First-principles data

formula; space group; case; theory; remark; result; measured
N-terminated Ta2N(0001)–Pd(001) interface; -; -; r²SCAN+rVV10; -; interfacial distance 1.67 Å; -
Ag2HgSnS4; I-42m; -; r²SCAN+rVV10; -; "shear modulus G 12 GPa; Young's modulus 35 GPa"; -
monoclinic Pt2Co3Ni2Al7; P2/m, no. 10; -; BEEF-vdW; doubtful; energy relative to the composition-weighted average of Pt2Ni5Al7 and Pt2Co5Al7 in their P2/m forms 10.87 meV per atom; -
Al2O3; R-3c; Fe migration by the vacancy mechanism, corundum, on Al's site, paired with a vacancy of Al, charge -3, unpaired electrons: 5; DFT (r2SCAN); 1 of the search's elastic bands or relaxations gave no result, which could hide a lower path; "migration barrier for 3D diffusion 2.36 eV; highest TS energy among impurity hops 2.09 eV"; -
hexagonal Al3BC3; P63/mmc, no. 194; -; hybrid DFT (HSE06); -; cell volume per atom 11.3 A^3/atom; -
trigonal Ga5AlN4As2; P3m1, no. 156; -; MGGAC; -; DOS within ~0.4 eV of E_F 0.076 states/eV per atom; -
Si(110) covered by RhGe; -; -; DFT (r2SCAN); -; specific interfacial energy -0.0159 J m-2; -
tetragonal Rh3Pt5; I4/mmm, no. 139; Ni on the Pt site (NiPt) (next to 6 Pt and 6 Rh), 1-in-20 replacement; DFT (r2SCAN); -; "DOS within ~0.4 eV of E_F 1.380 states/eV per atom; spin polarisation of the electronic states near the Fermi level -2.77 %; maximum atom-resolved spin moment 1.175 μ_B"; -
triclinic ordered Sn0.25Si0.25Ge0.5; P1, no. 1; neutral antisite Si on the Ge sublattice (SiGe) (site 6 of 8), 32 atoms per supercell; DFT (r2SCAN); -; "calculated maximum gap around the Fermi energy 0.335 eV; calculated highest occupied to lowest unoccupied eigenvalue gap 0.335 eV"; -
thortveitite-type Sc2Ge2O7; -; O interstitial (O_i); hybrid DFT (HSE06); The perfect crystal gains by a distortion that a defect or a carrier set off in another calculation, so it is probably unstable at 0 K, and these numbers are for the undistorted form; "charge-state transition level (+3/+2) referenced to the VBM 0.74 eV; charge-state transition level (+3/+2) under the CBM 5.59 eV; charge-state transition level (+2/+1) referenced to the VBM 1.34 eV; charge-state transition level (+2/+1) under the CBM 5.00 eV; charge-state transition level (+1/0) referenced to the VBM 1.71 eV; charge-state transition level (+1/0) under the CBM 4.62 eV"; -
Ge10SiC; Cm; at 2 GPa; hybrid DFT (HSE06); -; cell volume per atom 20.1 A^3/atom; -
rhombohedral La8SiSe4S3; R-3m, no. 166; -; r²SCAN+rVV10; -; Fermi-level density of states 0.47 per eV per atom; -
SrCaHgP2; Cmc21; -; r²SCAN + spin-orbit coupling; -; "magnitude of the valence-band spin splitting 7 meV; valence-band spin-splitting coefficient α 0.35 eV Å; conduction-band spin splitting 0.00 meV; conduction-band spin-splitting coefficient α 0.11 eV Å"; -
trigonal In6P4AsSb; P3m1, no. 156; -; hybrid DFT (HSE06); -; calculated E_g (direct) 0.554 eV; -
monoclinic HgIn5Br6; C2/m, no. 12; -; r²SCAN+rVV10; -; CBM effective mass 0.82 m0; -
(100)-oriented monoclinic TiSi2O6 surface; C2/c, no. 15; terminated by a half layer of O, with Si, a half layer of O and O beneath, from the bulk band edges; DFT (r2SCAN); -; surface ionisation energy 8.49 eV; -
monoclinic In2SnI4; C2/m, no. 12; -; hybrid DFT (HSE06); -; calculated VBM–CBM gap 1.89 eV; -
alpha-quartz GeO2; P3121; Cr on Ge's site; hybrid DFT (HSE06); -; "charge-state transition level (+2/+1) referenced to the VBM 0.92 eV; charge-state transition level (+2/+1) under the CBM 4.68 eV; charge-state transition level (+1/0) referenced to the VBM 2.11 eV; charge-state transition level (+1/0) under the CBM 3.48 eV; charge-state transition level (0/−1) referenced to the VBM 4.66 eV; charge-state transition level (0/−1) under the CBM 0.93 eV"; -
tetragonal ordered ZnTe0.8Se0.2; I-4, no. 82; spin polarization neglected; r²SCAN+rVV10; -; calculated VBM–CBM gap 1.79 eV; -
L12-ordered CrPt3; -; -; DFT (LDA); -; "DOS within ~0.4 eV of E_F 1.072 states/eV per atom; spin polarisation of the electronic states near the Fermi level 59.92 %; maximum atom-resolved spin moment 2.571 μ_B; spin-orbit-induced magnetic anisotropy energy (positive for an easy axis) 0.000 meV per atom; E_MCA/V (easy axis positive) 0.000 MJ/m³; orbital moment m_orb of the most strongly magnetic element 0.143 μ_B"; ordered moment 2.22 μB (for Cr, 300 K, ordered alloy)
orthorhombic BaGe5; Imma, no. 74; -; DFT (r2SCAN); -; "CIELAB lightness L* 80; a* 1; CIELAB yellow-blue coordinate b* -3; metric chroma C*_ab 4"; -
Ba2PdZn6; P-3m1; -; DFT (r2SCAN); -; ρ 6.16 g/cc; -
Rb4Ti2NH2OF15; P1; -; DFT (r2SCAN); -; formation energy -2.85 eV atom⁻¹; -
KLuPo2; P63/mmc; -; r²SCAN shifted to the HSE06 gap + spin-orbit coupling; -; "long-wavelength refractive index 2.86; optical dielectric constant 8.16; refractive index at a wavelength of 589 nm 3.68; long-wavelength refractive-index anisotropy 0.264; 589 nm birefringence 0.558; direct-transition absorption onset at α = 1 × 10⁴ cm⁻¹ 1.52 eV"; -
Hg2Ni2OF6; Fd-3m; at 600 K; r²SCAN+U; -; "3rd-order/2nd-order force ratio in percent for thermal displacements with classical statistics 28; percent 4-phonon contribution to τ⁻¹ of heat-carrying phonons 20; tunnelling contribution as a percentage of thermal conductivity 35"; -
hexagonal Cs6CmS4; P63mc, no. 186; -; r²SCAN+rVV10; -; "distance to the convex hull 5 meV per atom; cohesion energy 3.36 eV atom⁻¹; ρ 4.34 g/cc; total magnetic moment 0.00 μB per formula unit; formation energy E_f calculated with spin–orbit coupling (SOC) -1.442 eV atom⁻¹"; -
tetragonal LaCoO3; P4/mbm, no. 127; -; DFT (r2SCAN); doubtful: the run may have ended in a false, metastable or unconverged electronic or spin state; "DOS within ~0.2 eV of E_F 0.621 states/eV per atom; spin polarisation of the electronic states near the Fermi level -72.45 %"; -
(010)-oriented orthorhombic CdGeN2 surface; Pna21, no. 33; N-terminated, with CdGe beneath; DFT (r2SCAN); -; E_surf 1.62 J m-2; -
orthorhombic Al2B4N3P3; C222, no. 21; -; hybrid DFT (HSE06); -; calculated E_g (direct) 1.378 eV; -
CeCuBr6; C2/m; -; r²SCAN+rVV10; -; "conduction-band effective mass along b 5.2 m0; m_e* (21° from [101]) 5.9 m0; m_e* (20° from [10−1]) 44 m0"; -
rhombohedral B2Al5As4Sb3; R3m, no. 160; -; DFT-PBEsol; -; "elastic modulus C44 34.71 GPa; Poisson's ratio from the Hill-averaged bulk and shear moduli 0.279; empirically predicted hardness H_V 5.428 GPa; polycrystalline longitudinal sound velocity 5.206 km/s; S-wave velocity of the polycrystalline material 2.881 km/s; elastic-constant Debye temperature T_D 338.5 K"; -
La2CuIrO6; C2/m; -; r²SCAN+U; -; cell volume per atom 12.6 A^3/atom; -